formula, symmetry, case, method, remark, maximum S²σ/τ at 300 K [×10¹⁰ W/(m K² s)], maximum S²σ/τ at 600 K [×10¹⁰ W/(m K² s)], maximum S²σ/τ at 900 K [×10¹⁰ W/(m K² s)]
CdZnTeSe, I212121, mobile electrons, r2SCAN + SOC, -, 1.3, 3.4, 6.3
Mg6Bi2PN, Fm-3m, hole carriers, r2SCAN + SOC, "The undoped crystal's own electrons and holes change the coefficient by 10 μV/K or more up to 10¹⁸ per cm³ at 600 K and up to 10¹⁹ at 900 K, and the second set's often at heavier doping and lower temperature too. Those values hang on the gap, and on giving electrons and holes the same relaxation time. r2SCAN usually makes a gap too narrow. HSE06 gives these bands a gap of 0.61 eV", 6.8, 23, 39
CaAlSiN3, P21, hole carriers, r2SCAN + SOC, -, 10, 23, 34
KNO2, Cm, mobile electrons, HSE06 + SOC, "The electrons are so heavy that they may hop rather than move in bands, which the calculation assumes", 13, 13, 11
La4YN5, I4, hole carriers, r2SCAN + SOC, "The undoped crystal's own electrons and holes change the coefficient by 10 μV/K or more up to 10¹⁹ per cm³ at 600 K and up to 10²⁰ at 900 K, and the second set's often at heavier doping and lower temperature too. Those values, of which some even have their sign reversed, hang on the gap, and on giving electrons and holes the same relaxation time. r2SCAN usually makes a gap too narrow. HSE06 gives these bands a gap of 0.92 eV", 21, 48, 74
MgZn2F6, P-31m, electrons, HSE06 + SOC, -, 3.0, 8.3, 15
SrSnS2, P21/c, mobile electrons, r2SCAN + SOC, -, 9.2, 26, 45
Zn2Pt3O8, C2/m, hole carriers, r2SCAN + SOC, -, 9.0, 18, 23